At the r2SCAN level, ordered Na0.5Li0.5HgF3 in R-3 shows a calculated band gap of 2.61 eV.

According to r²SCAN+D3(BJ), SrCaMgP2 in Cmc21 has a volume of 24.4 Å³/atom.

According to r²SCAN+rVV10, C9H8N2O in P2_1 has an electron density of states mass of 7.4 m_e, an effective density of conduction states at 300 K of 5e+20 per cm³, a distance to the next conduction band of 0.00 eV, a hole mass of 5.4 m_e, a hole density of states mass of 7.0 m_e and an effective density of valence states at 300 K of 4.7e+20 per cm³.

At the r²SCAN+rVV10 level, K5CoO2S in P4/mmm shows a quadrupole coupling size (O) of 0.574 MHz, a highest NQR line (O) of 0.172 MHz, a field gradient Vzz (S) of -0.70 ×10²¹ V/m², a field gradient's asymmetry (S) of 0.00, a quadrupole coupling size (S) of 1.17 MHz and a highest NQR line (S) of 0.583 MHz.

According to r²SCAN + SOC, p-type transport in Ag2BeSnSe4 in I-42m (remark: The undoped crystal's own electrons and holes change the coefficient by 10 μV/K or more up to 10¹⁸ per cm³ at 300 K, up to 10¹⁹ at 600 K and up to 10²⁰ at 900 K, and the second set's often at heavier doping and lower temperature too. Those values, of which some even have their sign reversed, hang on the gap, and on giving electrons and holes the same relaxation time. r2SCAN usually makes a gap too narrow. HSE06 gives these bands a gap of 0.64 eV) has a highest power factor over relaxation time (300 K) of 16 ×10¹⁰ W/(m K² s), a highest power factor over relaxation time (600 K) of 39 ×10¹⁰ W/(m K² s) and a highest power factor over relaxation time (900 K) of 54 ×10¹⁰ W/(m K² s).

At the r2SCAN level, Mn4ZnInN2 in P-6m2 shows a field gradient Vzz (Zn) of -6.25 ×10²¹ V/m², a field gradient's asymmetry (Zn) of 0.03, a quadrupole coupling size (Zn) of 18.4 MHz, a highest NQR line (Zn) of 5.53 MHz, a field gradient Vzz (In) of -14.5 ×10²¹ V/m² and a field gradient's asymmetry (In) of 0.00.

According to r2SCAN, Y2GaP in Cmcm has an elastic constant (C11) of 124 GPa, an elastic constant (C12) of 54.7 GPa, an elastic constant (C13) of 55.3 GPa, an elastic constant (C22) of 143 GPa, an elastic constant (C23) of 35.7 GPa and an elastic constant (C33) of 151 GPa.

At the r²SCAN+U level, Cu2NiMn3O8 in R-3m shows a rms displacement along one axis at 298 K (Cu) of 0.086 Å, a rms displacement along one axis at 298 K (Ni) of 0.068 Å, a rms displacement along one axis at 298 K (Mn) of 0.062 Å and a rms displacement along one axis at 298 K (O) of 0.076 Å.